First-principles data

crystal & space group & functional & result \\
\hline
Rb2CuCl3 & #62 & r2SCAN+rVV10 & elastic constant C11 41.9 GPa; elastic constant C12 10.3 GPa; elastic constant C13 16.7 GPa; elastic constant C22 36.8 GPa; elastic constant C23 21.1 GPa; elastic constant C33 40.3 GPa \\
TiNb2O6 & C2 & r2SCAN+U & elastic constant C46 0.8 GPa \\